Simulation summary

TaSi6C3Ge4 (R3m, no. 160) by r2SCAN => volume of the unit cell (hexagonal axes) 695.4 Å³, number of atoms in the cell 42
Ti2HfC3 (Immm, no. 71) by PET-OMat-S (machine-learned potential) => volume of the unit cell (12 atoms) 132.5 Å³